First-principles data

* trigonal KAu3NI in P3m1, #156: DFT-PBEsol unit-cell volume 161.1 Å³, number of atoms in the cell 6, volume per atom 26.85 Å³
* GdTaC2 in R-3m: DFT-r2SCAN unit cell volume (hexagonal axes) 160.6 Å³, number of atoms in the cell 12
* orthorhombic Ag3ZrSe4 in Fmm2, #42: PET-OMat-S (machine-learned potential) unit cell volume (Z = 4) 892.0 Å³
* rhombohedral BaAsO3 in R3m, #160: vdW-DF3-opt1 cell volume V (hexagonal axes, 30 atoms) 524.4 Å³
* monoclinic Cs3Sc2PuS6 in C2/m, #12: r2SCAN+rVV10 volume of the unit cell (24 atoms) 648.7 Å³
* triclinic K2P2O5 in P-1, #2: DFT-r2SCAN unit-cell volume 305.8 Å³, number of formula units Z 2, volume per atom 16.99 Å³
* rhombohedral RbZn2BO3Cl2 in R32, #155: MACE-MPA-0 (machine-learned potential) volume of the unit cell (hexagonal axes, 27 atoms) 600.8 Å³
* tetragonal KAg16Cu7P8S32 in I-4, #82: r2SCANh unit-cell volume 2621 Å³, number of formula units Z 2
* AgTaF8 in Pbcn: r2SCAN+rVV10 volume of the unit cell 516.4 Å³, number of atoms in the cell 40
* trigonal Rb2Ni9In2Sn5 in P-3m1, #164: r2SCAN+rVV10 unit cell volume 345.6 Å³, number of formula units Z 1
* cubic PbO (lead(II) oxide) in Fm-3m, #225: DFT-PBE volume of the conventional unit cell 143.4 Å³, number of formula units Z 4
* GdNi14O16 in P4/mmm: r2SCAN+U unit cell volume 301.6 Å³, number of atoms in the cell 31
* pyrite-type RhSe2 in Pa-3: OFR2 cell volume (Z = 4) 217.1 Å³
* Li16Hf8WMo7O48 in R3: r2SCAN+U unit cell volume (hexagonal axes) 2544 Å³, number of formula units Z 3
* tetragonal W2Ag2CuAl3 in P4mm, #99: DFT (LDA) volume of the conventional unit cell (8 atoms) 117.3 Å³
* orthorhombic SrPtH4 in Immm, #71: MACE-MPA-0 (machine-learned potential) volume of the conventional unit cell 151.7 Å³, number of formula units Z 2, volume per atom 12.64 Å³
* orthorhombic Pb3ZnS4 in Amm2, #38: DFT-r2SCAN volume of the conventional unit cell (16 atoms) 394.8 Å³
* trigonal BaInSnH in P3m1, #156: PET-OMat-S (machine-learned potential) volume of the unit cell 108.5 Å³, number of atoms in the cell 4
* tetragonal BeMnTe2 in I-42d, #122: DFT-r2SCAN unit cell volume (Z = 4) 427.5 Å³, volume per atom 26.72 Å³
* trigonal Sn2WMoSe8 in P3m1, #156: rev-vdW-DF2 cell volume V 273.5 Å³, number of formula units Z 1
* inverse Heusler Mn2RuSi in F-43m, #216: DFT-r2SCAN cell volume 195.0 Å³, number of atoms in the cell 16, volume per atom 12.19 Å³
* hexagonal TiBiS2 in P-6m2, #187: PET-OMat-S (machine-learned potential) cell volume 87.94 Å³, number of atoms in the cell 4
* B8 aluminum arsenide: DFT-HSE06 unit-cell volume 71.93 Å³, number of formula units Z 2
* rhombohedral VRh3 in R-3m, #166: DFT-r2SCAN cell volume V (hexagonal axes) 161.2 Å³, number of formula units Z 3